{"compound": "Ba2Pt3Zn5", "space_group": "Ibam", "method": "r2SCAN", "convex hull distance ΔE_hull [meV per atom]": 44, "energy of cohesion [eV atom⁻¹]": 3.44, "total DOS at the Fermi energy [per eV per atom]": 0.37, "band-structure Sommerfeld coefficient γ_band [mJ/(mol K²)]": 8.7, "mass per unit volume [g/cm³]": 9.37, "formation energy per atom including spin-orbit coupling [eV atom⁻¹]": -0.567}
{"compound": "CeO", "space_group": "Fm-3m", "method": "r2SCAN+U", "convex hull distance ΔE_hull [meV per atom]": 0.0, "total DOS at the Fermi energy [per eV per atom]": 0.47, "band-structure Sommerfeld coefficient γ_band [mJ/(mol K²)]": 2.20, "mass per unit volume [g/cm³]": 7.99, "experiment": "density = 7.9 g/cm³"}